DFT results

1. AgZnF6 (space group P-31c): r2SCAN separation of the two highest valence bands in the VBM spin channel 0.03 eV